At the r2SCAN level, CrV4W4 [I4/mmm] shows a field gradient Vzz (V) of -0.32 ×10²¹ V/m², a field gradient's asymmetry (V) of 0.17, a quadrupole coupling size (V) of 0.398 MHz, a highest NQR line (V) of 0.085 MHz, a field gradient Vzz (W) of -5.15 ×10²¹ V/m² and a field gradient's asymmetry (W) of 0.92.
At the r2SCAN level, Ta6CoGa2 [P-62m] shows a states at Fermi level with spin-orbit coupling of 0.51 per eV per atom.